DFT results

- ZnCd3Hg2O6 in Cm: MACE-MPA-0 (machine-learned potential) volume of the unit cell (24 atoms) 359.7 Å³
- FrZnAmSe$_{3}$ in Cmcm, #63: r²SCAN+rVV10 volume of the unit cell 754.1 Å³, number of atoms in the cell 24, volume per atom 31.42 Å³
- Mg$_{2}$SbCl in P3m1, #156: GGA-PBEsol volume of the unit cell 107.7 Å³, number of atoms in the cell 4, volume per atom 26.91 Å³
- layered LiCoO2 in R-3m: GGA-PBEsol volume of the unit cell (hexagonal axes, 12 atoms) 94.77 Å³
- Y$_{5}$CSe$_{4}$ in I4/m, #87: r²SCAN volume of the unit cell 452.1 Å³, number of formula units Z 2
- MgZn$_{2}$Se$_{3}$ in Cmc2$_{1}$, #36: HSE06 volume of the unit cell 581.5 Å³, number of atoms in the cell 24
- Rb$_{4}$AuBr$_{2}$Cl in P2/m, #10: r²SCAN volume of the unit cell 322.7 Å³, number of atoms in the cell 8
- Gd$_{2}$OsAg in P4/mmm, #123: r²SCAN volume of the unit cell (4 atoms) 89.40 Å³, volume per atom 22.35 Å³
- YbOsIrB$_{2}$ in C2/c, #15: r²SCAN volume of the unit cell 290.8 Å³, number of formula units Z 4
- GeSc$_{2}$Te$_{4}$ in Cccm, #66: GGA-PBEsol volume of the unit cell 780.9 Å³, number of formula units Z 4
- SnSiO$_{4}$ in Cmmm, #65: GGA-PBE volume of the unit cell 122.4 Å³, number of atoms in the cell 12, volume per atom 10.20 Å³
- CrCo5 in Pm: GGA-PBEsol (remark: doubtful: it relaxed to a cell whose proportions differ from the given one's by over 8%) volume of the unit cell (6 atoms) 61.66 Å³, volume per atom 10.28 Å³